Simulation summary

With r2SCAN+U+rVV10, we obtain for MnHBr4 [No. 2] an electron mass (along [1−10]) of 1.2 m_e, an electron mass (at 2° from [11−1]) of 11 m_e and an electron mass (at 8° from [111]) of 28 m_e.

With r2SCAN+rVV10, we obtain for C18H12BeN2O2S2 [No. 41] an electron mass (along a) of 4.6 m_e, an electron mass (along b) of 4.9 m_e and an electron mass (along c) of 6.6 m_e.

Calculations on CsHg2Br5 [No. 11] with r2SCAN+rVV10 yield an electron mass (at 3° from a) of 0.20 m_e, an electron mass (at 3° from the normal to the ab plane) of 0.70 m_e and an electron mass (along b) of 0.71 m_e.

With r2SCAN+rVV10, we obtain for K2NpSnSe4 [No. 10] an electron mass (along b) of 3.5 m_e and an electron mass (along a) of 6.3 m_e.

Calculations on Ca2YNpO6 [R3] with r²SCAN yield an electron mass (in the ab plane) of 15 m_e and an electron mass (along c) of 16 m_e.

Calculations on B-type Tm2Si2O7 with r²SCAN yield an electron mass (at 4° from the normal to the ab plane) of 0.48 m_e, an electron mass (at 17° from a) of 0.53 m_e and an electron mass (at 19° from the normal to the ac plane) of 0.54 m_e.

Calculations on scheelite-type SrZnF4 with r²SCAN yield an electron mass (in the ab plane) of 0.57 m_e and an electron mass (along c) of 0.58 m_e.

Calculations on Sm2SCl4 [C2/c] with r²SCAN yield an electron mass (at 25° from [101]) of 0.80 m_e, an electron mass (along b) of 2.7 m_e and an electron mass (at 16° from [10−1]) of 6.4 m_e.